- vanadium cobalt phosphide VCoP (Pnma): DFT (r2SCAN) longitudinal speed of sound 7.70 km/s, shear sound velocity 4.59 km/s, average elastic wave velocity vm 5.08 km/s, Debye characteristic temperature 672 K, minimum phonon thermal conductivity 1.9 W/m-K